Calculated properties

## MgLa/3C-SiC(001) contact
r²SCAN results
interfacial energy: 1.16 J m⁻²

## HgCd2PuO6 (P1)
r²SCAN+U results
average atomic basin volume of mercury from Bader analysis: 19.9 Å^3
average atomic basin volume of cadmium from Bader analysis: 15.6 Å^3
average atomic basin volume of plutonium from Bader analysis: 14.1 Å^3
average atomic basin volume of oxygen from Bader analysis: 13.9 Å^3

## zinc-blende GaAs (F-43m), C on As's site
HSE06 results
ε(0/−) − Ev: 0.03 eV
Ec − ε(0/−): 1.32 eV
measured: GaAs (F-43m): defect level above the valence band 0.026 eV (for C, shallow acceptor); GaAs (zincblende, F-43m): defect level above the valence band 0.026 eV (for C, acceptor)

## Sn3Si2GeN8 (Cm), at 10 GPa
MVS results
CBM effective mass: 0.34 m₀

## Pd4Au3Zn (I4/mmm)
r²SCAN results
modulus of rigidity: 25.0 GPa
Young's modulus E: 71.3 GPa
negative ratio of transverse to axial strain: 0.42
ρ: 14.3 g/cm³
modulus of hydrostatic compression: 143 GPa
universal anisotropy factor AU: 28

## Y3PdGe3 (C2/m)
r²SCAN results
Y 4d partial density of states at the Fermi level per eV per Y atom: 0.61
Pd 4d partial density of states at the Fermi level per eV per Pd atom: 0.20
Ge 4s partial density of states at the Fermi level per eV per Ge atom: 0.010
Ge 4p partial density of states at the Fermi level per eV per Ge atom: 0.25

## Ga3BP4 (Amm2), Al_B center, 1 in 4
r²SCAN results
a-axis lattice constant: 3.733 Å
b lattice parameter: 7.480 Å
lattice parameter c: 10.61 Å
avg. dopant–NN distance (4 neighbors): 2.397 Å
volume change per atom: 2.937 %

## MoPt3 (I4/mmm)
HSE06 results
lowest zone-center optical phonon frequency (negative if imaginary): 125.0 cm-1